First-principles data

At the r2SCAN meta-GGA level, ScAlN2 (Pmm2) shows a unit cell volume of 118.9 Å³, a number of atoms in the cell of 12 and a volume per atom of 9.910 Å³. According to SevenNet-l3i5 (machine-learned potential), FeCo2Pd2Pt (Cm, no. 8) has a unit cell volume (24 atoms) of 325.7 Å³. At the r²SCAN+rVV10 level, Tl2SnSe2 (R-3m, no. 166) shows a unit cell volume (hexagonal axes) of 444.4 Å³ and a number of atoms in the cell of 15. According to r2SCAN meta-GGA, Tb2Fe17C2 (C2/m) has a unit cell volume (Z = 2) of 539.7 Å³. According to MACE-MPA-0 (machine-learned potential), ZrO2 (P4_2/nmc, no. 137) has a unit cell volume of 70.57 Å³, a number of atoms in the cell of 6 and a volume per atom of 11.76 Å³. According to r2SCAN meta-GGA, MgIr2 (P63/mmc) has a unit cell volume (12 atoms) of 193.9 Å³ and a volume per atom of 16.16 Å³. At the r²SCAN+D3(BJ) level, ordered Al0.5In0.5Se (P1, no. 1) shows a unit cell volume of 105.5 Å³ and a number of atoms in the cell of 4. At the r2SCAN meta-GGA level, Mo2CoRh (Pmmm, no. 47) shows a unit cell volume (4 atoms) of 55.32 Å³. At the r2SCAN meta-GGA level, WMo2Si6 (C222, no. 21) shows a unit cell volume (18 atoms) of 240.0 Å³. According to DFT (PBEsol), LiPtAl2 (Fm-3m, no. 225) has a unit cell volume (16 atoms) of 220.2 Å³. According to optB86b-vdW, anatase TiO2 (I41/amd) has a unit cell volume (Z = 4) of 137.8 Å³. At the DFT (PBE) level, ZrTa2V6 (P-3m1, no. 164) shows a unit cell volume (18 atoms) of 280.4 Å³.